Formula	Symmetry	Theory	Result
In₃Sn	P6₃/mmc, No. 194	MACE-MPA-0 (machine-learned potential)	unit cell volume (8 atoms) 219.7 Å³; volume per atom 27.46 Å³
HfVF6	Fm-3m	MACE-MPA-0 (machine-learned potential)	unit cell volume 555.2 Å³; number of atoms in the cell 32
CoTa₂	I4/mcm, No. 140	r²SCAN+rVV10	unit cell volume 182.0 Å³; number of atoms in the cell 12; volume per atom 15.17 Å³
Mg6RhIn2	P-62m	r2SCAN	unit cell volume (9 atoms) 185.9 Å³
Ba3V2O8	R-3m	B3LYP	unit cell volume (hexagonal axes, 39 atoms) 643.9 Å³; volume per atom 16.51 Å³
BiHI₃KO₁₀	P1̄, No. 2	r2SCAN	unit cell volume 497.9 Å³; number of atoms in the cell 32
Al₁₀O₁₉Si₂	Pm, No. 6	r2SCAN	unit cell volume (Z = 1) 346.6 Å³
Sn2Mo2SSe7	P3m1	rev-vdW-DF2	unit cell volume 271.3 Å³; number of formula units Z 1
Al₂Mo₃	P4/mbm, No. 127	PET-MAD-S 1.6 (machine-learned potential)	unit cell volume 151.9 Å³; number of formula units Z 2
Bi₂CaZn	I4/mmm, No. 139	r2SCAN	unit cell volume 444.0 Å³; number of formula units Z 4
Ga4NP2As	Amm2	PET-OMAD-S (machine-learned potential)	unit cell volume 292.7 Å³; number of formula units Z 2; volume per atom 18.29 Å³
B₇InN₈	Amm2, No. 38	PET-OMAD-S+D3(BJ) (machine-learned potential)	unit cell volume (Z = 2) 317.3 Å³
In31MoTe16S32	Cm	r²SCAN+rVV10	unit cell volume (Z = 2) 4914 Å³
O1-NiO2	P-3m1	r²SCAN+rVV10	unit cell volume 28.72 Å³; number of formula units Z 1; volume per atom 9.573 Å³
Sr2CN2F2	P-3m1	r2SCAN	unit cell volume (7 atoms) 117.7 Å³
K₂Li₈NbO₁₀Ta	P1, No. 1	PBEsol	unit cell volume 237.6 Å³; number of formula units Z 1; volume per atom 10.80 Å³